Computed values

Crystal; Symmetry; Functional; Result; expt.
monoclinic Ba2TiO4; C2/m; DFT (r2SCAN); "density 5.18 g/cm³; energy above competing phases 11 meV/atom; cohesive energy 6.15 eV/atom"; Ba2TiO4 (P21/c): density 5.3 g/cm³ (pycnometric)
L10-ordered MnGa; -; DFT (r2SCAN); "density 7.33 g/cm³; energy above competing phases -54 meV/atom; cohesive energy 3.27 eV/atom; states at Fermi level 0.33 per eV per atom"; -
hexagonal LaAuSb; P6_3/mmc; DFT (r2SCAN); "density 9.34 g/cm³; cohesive energy 4.42 eV/atom; states at Fermi level 0.037 per eV per atom"; -
monoclinic Co2VO4; Cm; r2SCAN+U; "density 5.23 g/cm³; energy above competing phases 54 meV/atom"; -
orthorhombic Si(NH3)H3I; Pmn2_1; r2SCAN+D4; "density 2.32 g/cm³; energy above competing phases 20 meV/atom"; -
monoclinic SrCrF8; P2/m; r2SCAN+rVV10; "density 3.26 g/cm³; energy above competing phases 111 meV/atom; cohesive energy 3.97 eV/atom; states at Fermi level 0.48 per eV per atom"; -
Ba3In2As4; C2/c; r2SCAN+rVV10; "density 5.42 g/cm³; energy above competing phases -23 meV/atom; cohesive energy 3.77 eV/atom"; -
monoclinic LaCuC; C2/m; r2SCAN+rVV10; "density 6.38 g/cm³; energy above competing phases 28 meV/atom; cohesive energy 5.58 eV/atom; states at Fermi level 0.56 per eV per atom"; -
NaSnS; P-3m1; r2SCAN+rVV10; "density 3.33 g/cm³; energy above competing phases 80 meV/atom; cohesive energy 3.34 eV/atom"; -
LaRhTl2; Cmcm; DFT-PBE; "density 10.86 g/cm³; energy above competing phases 25 meV/atom; cohesive energy 3.89 eV/atom; states at Fermi level 0.51 per eV per atom"; -
cubic LiAu2Zn; Fm-3m; DFT (r2SCAN); "density 12.81 g/cm³; cohesive energy 2.90 eV/atom; states at Fermi level 0.25 per eV per atom"; -
rhombohedral NaLiZn2N2; R-3m; DFT (r2SCAN); "density 4.01 g/cm³; cohesive energy 2.71 eV/atom; states at Fermi level 0.007 per eV per atom"; -
cubic La3Tb2Mg3; Pn-3m; DFT-PBE; "density 5.39 g/cm³; energy above competing phases 84 meV/atom; states at Fermi level 1.62 per eV per atom"; -
VFeIrBe; F-43m; DFT (r2SCAN); "density 11.26 g/cm³; cohesive energy 5.47 eV/atom; states at Fermi level 0.06 per eV per atom"; -
Ba3GeSeS4; R3m; rev-vdW-DF2; density 4.32 g/cm³; -
cubic HfOsSi; F-43m; DFT (LDA); "density 12.33 g/cm³; states at Fermi level 1.16 per eV per atom"; -